Computed values

compound; symmetry; system; functional; remark; result
rhombohedral InGa3As2Sb2; R3m; -; HSE; -; average volume per atom 27.4 Å^3/atom
MgZnSe2; R-3m; -1% biaxial strain in the (0001) plane; AM05; -; average volume per atom 19.1 Å^3/atom
orthorhombic LiBaN; Pca21; temperature: 300; HSE; -; "lattice thermal conductivity (LTC) along the highest-LTC direction, HSE06-BTE, 300 K 4.77 W m⁻¹ K⁻¹; κL,avg (300 K, isotopically pure, BTE, HSE06) 2.77 W m⁻¹ K⁻¹; 4-phonon scattering normalised by total scattering for heat-transporting modes at 300 K (phonon Boltzmann equation, HSE06 hybrid DFT) 8.0 %; mean free path above which phonons carry half of the heat at 300 K (Boltzmann transport, HSE06) 9.9 nm; a-axis lattice thermal conductivity at 300 K (BTE, HSE06) 1.79 W m⁻¹ K⁻¹; bb component of the lattice thermal conductivity tensor at 300 K (BTE with HSE06 force constants) 4.77 W m⁻¹ K⁻¹"
monoclinic Ga2Si2O7; P21/c; substitutional F on the O site (F(O)), site 4e at 0.3 0.51 0.15; r²SCAN with HSE06 band edges; -; PL FWHM (300 K, hole capture, initial charge 0) 0.85 eV
orthorhombic Ti2Rh5Pt; Pbam; -; r²SCAN; -; "titanium 3d density of states at the Fermi energy per eV per titanium atom 0.51; rhodium 4d density of states at the Fermi energy per eV per rhodium atom 0.55; platinum 5d density of states at the Fermi energy per eV per platinum atom 0.30"
Ba3Sc2O5F2; I4/mmm; electrons; r²SCAN with spin–orbit coupling; -; "Seebeck coefficient (1e+18 cm⁻³ doping, 600 K) -659 uV/K; Seebeck coefficient (1e+19 cm⁻³ doping, 600 K) -463 uV/K; Seebeck coefficient (1e+20 cm⁻³ doping, 600 K) -281 uV/K; Seebeck coefficient (1e+21 cm⁻³ doping, 600 K) -135 uV/K"
tetragonal TaMoPt2; P4/mmm; -; r²SCAN; -; "bare Drude plasma energy 5.42 eV; lowest bare plasma energy over all polarisations 5.02 eV; lowest bulk plasmon energy 13.85 eV; percentage of solar radiation absorbed by an opaque slab 37 %; VLT (10 nm film) 12 %; width of the photon-energy range with hyperbolic dispersion 0.00 eV"
orthorhombic Hf6CrRu5; Immm; -; r²SCAN; -; formation energy -0.68 eV/atom
R-3m PdCoO2(01-12)/Fm-3m rubidium hydride (100); -; -; r²SCAN+rVV10; this method failed a lab check: work of separation; work of separation 0.791 J m⁻²
trigonal CaLaPd2As2; P-3m1; -; PET-OMat-S (machine-learned potential); -; "single-crystal elastic constant C44 26.60 GPa; VRH Poisson's ratio 0.340; longitudinal wave speed cL in a polycrystal 4.063 km/s; transverse wave speed cT in a polycrystalline solid 2.001 km/s; Debye temperature from elastic wave velocities 237.7 K"
monoclinic Ag2PO3F (silver fluorophosphate); C2/c; Ag vacancy (V(Ag)), site 4a at 0 0 0, in the growth that favours it most; r²SCAN with HSE06 band edges; further charges may be stable; "formation energy at the VBM for charge state 0 0.55 eV; formation energy at the VBM for charge state -1 1.82 eV"
hexagonal LaSH; P63/mmc; -; r²SCAN; -; calculated energy gap 2.68 eV